## AuScSn5 (space group P4/mmm, No. 123), lattice fixed to that of ScAuIn5
r2SCAN meta-GGA results
calculated VBM–CBM gap: 0.00 eV

## NiCo5S8 (space group F-43m), at 300 K
r2SCAN meta-GGA results
upper cut-off frequency enclosing 50% of the integrated spectral thermal conductivity κ(ω): 76 1/cm
upper cut-off frequency enclosing 90% of the integrated spectral thermal conductivity κ(ω): 176 1/cm

## Cu3IrNi12 (space group P4/mmm, No. 123)
r2SCAN meta-GGA results
electron occupation of the 3d subshell per nickel atom: 8.8
EF-referenced center of mass of the occupied Ni 3d partial DOS: -2.07 eV
electron occupation of the 5d subshell per iridium atom: 8.1
EF-referenced center of mass of the occupied Ir 5d partial DOS: -3.65 eV
electron occupation of the 3d subshell per copper atom: 9.7
EF-referenced center of mass of the occupied Cu 3d partial DOS: -3.02 eV

## NPb2Sc4 (space group I4/mmm, No. 139)
r2SCAN meta-GGA results
Sc 3d PDOS at EF (states/eV/Sc atom): 1.04
Pb 6s PDOS at EF (states/eV/Pb atom): 0.008
Pb 6p PDOS at EF (states/eV/Pb atom): 0.098
N 2p PDOS at EF (states/eV/N atom): 0.028

## As2Ga5InP4 (space group Pm, No. 6), selenium atom occupying an arsenic lattice site (next to 2 Ga and 2 In), site fraction 1/4
r2SCAN meta-GGA results
calculated width of the largest electronic gap close to EF: 1.262 eV
calculated E_LUMO − E_HOMO: 0.000 eV

## In/InGaP2(001) stack
r2SCAN meta-GGA results
interfacial energy γ: 0.42 J/m2

## Mg2HgS3 (space group Fdd2)
r2SCAN meta-GGA results
E above hull: 34 meV per atom
energy of cohesion: 3.29 eV per atom
theoretical density: 4.04 g/cm3
ΔHf (incl. SOC): -1.169 eV per atom

## HgLi4 (space group I4/m, No. 87)
r2SCAN meta-GGA results
E_form: -0.24 eV per atom

## AlCo2Fe2InTi2 (space group P-4m2, No. 115)
r2SCAN meta-GGA results
bare Drude plasma energy: 2.17 eV
minimum unscreened ħω_p over polarizations: 1.30 eV
lowest plasmon excitation energy: 15.33 eV
solar absorptance of an opaque sample: 45 %
light transmittance τv of a 10 nm layer: 21 %
spectral width of the indefinite-permittivity range: 0.00 eV

## Br10K3ORe2 (space group I422, No. 97)
r²SCAN+rVV10 results
mn* parallel to the (001) plane: 33 mₑ
effective electron mass in the c direction: 5.1 mₑ

## N3Ta32 (space group P2/m, No. 10)
r2SCAN meta-GGA results
calculated energy gap including spin-orbit interaction: 0.00 eV

## BBa2FN2 (space group Pnma, No. 62), nitrogen antisite on the fluorine site
r²SCAN with HSE06 band edges results
number of singly occupied orbitals in the 0 charge state: 2
number of singly occupied orbitals in the -1 charge state: 1
number of singly occupied orbitals in the -2 charge state: 0.00